DFT results

Calculations on Au(001) on Ta2O5(110) (B-type pentoxide structure) with r2SCAN+rVV10 (remark: this method failed a lab check: a work of adhesion's change between two substrates) yield a work of separation of 0.77 J/m², a work of adhesion (at most twice the metal's surface energy) of 0.77 J/m² and a contact angle of 117 degrees.